{"formula": "trigonal MgV2F12", "sg": "P31c", "xc": "r2SCAN+U+rVV10", "interlayer slip barrier per unit area [meV/Å²]": 1.38, "energy barrier for interlayer sliding at the more resistant gap if two exist [meV/Å²]": 1.38}